Computed values

## amorphous Al2O3-MgO-HfO2 (molar ratio 53.8:36.9:9.2)
r2SCAN+rVV10 results
remark: a learned potential made the glass
density: 3.63 g/cm³

## TiRuPtZn (space group F-43m, #216)
r2SCAN results
colour CIELAB (L*): 76
colour CIELAB (a*): 4
colour CIELAB (b*): -6
colour CIELAB (C*): 7